Simulation summary

formula & space group & case & functional & remark & result \\
\hline
Ta$_{2}$Ga$_{3}$Al$_{4}$ & No. 12 & - & DFT (r2SCAN) & - & ε$_{2}$ at 0.5 eV excluding the intraband (Drude) term 34; ε$_{2}$ at 0.75 eV excluding the intraband (Drude) term 30; ε$_{2}$ at 1 eV excluding the intraband (Drude) term 19; ε$_{2}$ at 1.25 eV excluding the intraband (Drude) term 16; ε$_{2}$ at 1.5 eV excluding the intraband (Drude) term 22; ε$_{2}$ at 2 eV excluding the intraband (Drude) term 28 \\
Cs$_{2}$CrCl$_{5}$ & No. 123 & - & r2SCAN+SOC & - & orbital moment per Cr atom (M ∥ a) -0.022 μ_B \\
α-quartz SiO$_{2}$ & - & O-vacancy-assisted migration of O-site F, charge state +1 & RPA+ on r2SCAN's orbitals & r2SCAN's barrier changed by +0.31 eV from the smaller supercell to the larger, so it may not be converged in the cell's size; The r2SCAN search in 72 sites also met a path whose top is at only about 4.1 eV; At the highest saddle the closed shell isn't the lowest electronic state; this method missed its lab check & migration energy for three-dimensional diffusion 4.80 eV \\
La$_{2}$Y$_{2}$CSb$_{2}$ & No. 139 & - & r2SCAN+rVV10 & - & saturation magnetisation μ_0M_s 0.047 T; spin polarization P at the Fermi energy 9 % \\